First-principles data

- SrCoN [Cmcm], (110) surface: PET-MAD (on structures that it relaxed, not DFT) activation energy for dissociative chemisorption of NH3(g) (ML potential energies and geometries) 0.00 eV, dissociation barrier of adsorbed NH3 (MLIP, on MLIP-relaxed structures) 0.51 eV